Calculated properties

tetragonal Mg2Cu (P4/mmm, no. 123) was studied in PBEsol, where its unit-cell volume (3 atoms) equals 58.96 Å³. Within LDA, Hf3Ni2Si3 (Cmcm) is found to have a unit cell volume of 464.0 Å³ and a number of formula units Z of 4. Within r²SCAN+rVV10, orthorhombic Au2SiS3 (Fmmm, no. 69) is found to have a unit cell volume (Z = 8) of 1362 Å³. NiIr3Co4 (C222) was studied in PET-OMat-S (machine-learned potential), where its volume of the conventional unit cell (Z = 2) equals 196.0 Å³. Within SevenNet-0 (machine-learned potential), WMoN2 (Cc) is found to have a conventional cell volume (32 atoms) of 331.8 Å³ and a volume per atom of 10.37 Å³. Within HSEsol, orthorhombic PtTeCl (Pnma, no. 62) is found to have a volume of the unit cell (Z = 8) of 595.2 Å³ and a volume per atom of 24.80 Å³. Within PBE, orthorhombic CuAlSiSe4 (Ama2, no. 40) is found to have a unit-cell volume of 672.2 Å³ and a number of atoms in the cell of 28. rock-salt YS (Fm-3m) was studied in PBEsol, where its cell volume V equals 162.2 Å³, its number of formula units Z equals 4 and its volume per atom equals 20.28 Å³. hexagonal ScBC (P6_3/mmc, no. 194) was studied in r²SCAN+rVV10, where its volume of the unit cell equals 53.34 Å³ and its number of formula units Z equals 2. Within r2SCAN, Ta3Cu2Al3 (P3m1) is found to have a conventional cell volume (8 atoms) of 131.4 Å³ and a volume per atom of 16.42 Å³. trigonal TlGeP (P3m1, no. 156) was studied in PET-MAD-S 1.6 (machine-learned potential), where its unit cell volume (Z = 2) equals 156.9 Å³ and its volume per atom equals 26.16 Å³. Within r2SCAN, MAB phase Mo2AlB2 is found to have a unit cell volume of 110.5 Å³ and a number of formula units Z of 2.